Computed values

With r²SCAN+rVV10, we obtain for Rb2MgSnSe4 (I-42m) a nearest neighbours (Sn–Se) of 2.55 Å, a nearest neighbours (Mg–Se) of 2.62 Å and a nearest neighbours (Rb–Rb) of 3.44 Å.

Calculations on As1 Li1 O3 (No. 15) (temp. 300 K) with r²SCAN yield a frequency below which heat is carried in 100 nm grains (50%) of 64 cm-1.

In the lab, CdSiAs2 (I-42d) shows a formation enthalpy of -74.5 kJ/mol. Calculations on chalcopyrite CdSiAs<sub>2</sub> with optB88-vdW yield a formation energy of -0.11 eV/atom.

Calculations on C3 Hf2 Ta1 (No. 62) with r²SCAN yield a mean Bader charge (Hf) of 2.05 e, a mean Bader charge (Ta) of 2.03 e and a mean Bader charge (C) of -2.05 e.